V5Rh3 [Im-3m]; a learned potential, on a structure that the potential relaxed and DFT didn't; volume of the MLFF-optimized structure without DFT optimization 13.54 A^3/atom; MLFF formation energy E_form of the MLFF-optimised structure without DFT re-optimisation -0.282 eV atom⁻¹; MLP-predicted formation energy with respect to competing phases for a structure relaxed by the MLP only, without DFT 113 meV per atom
Ba2Nb2O5H [I4/mmm]; a learned potential, on a structure that the potential relaxed and DFT didn't; volume of the MLFF-optimized structure without DFT optimization 13.58 A^3/atom; MLFF formation energy E_form of the MLFF-optimised structure without DFT re-optimisation -2.612 eV atom⁻¹; MLP-predicted formation energy with respect to competing phases for a structure relaxed by the MLP only, without DFT 98 meV per atom
Re3C [R-3m]; a learned potential, on a structure that the potential relaxed and DFT didn't; volume of the MLFF-optimized structure without DFT optimization 12.38 A^3/atom; MLFF formation energy E_form of the MLFF-optimised structure without DFT re-optimisation 0.355 eV atom⁻¹; MLP-predicted formation energy with respect to competing phases for a structure relaxed by the MLP only, without DFT 389 meV per atom
Mo2Os2N [R-3m]; a learned potential, on a structure that the potential relaxed and DFT didn't; volume of the MLFF-optimized structure without DFT optimization 12.61 A^3/atom; MLFF formation energy E_form of the MLFF-optimised structure without DFT re-optimisation -0.191 eV atom⁻¹; MLP-predicted formation energy with respect to competing phases for a structure relaxed by the MLP only, without DFT 23 meV per atom
Ba3Pb4Zr2O7S4 [I4/mmm]; a learned potential, on a structure that the potential relaxed and DFT didn't; volume of the MLFF-optimized structure without DFT optimization 19.87 A^3/atom; MLFF formation energy E_form of the MLFF-optimised structure without DFT re-optimisation -2.321 eV atom⁻¹; MLP-predicted formation energy with respect to competing phases for a structure relaxed by the MLP only, without DFT 54 meV per atom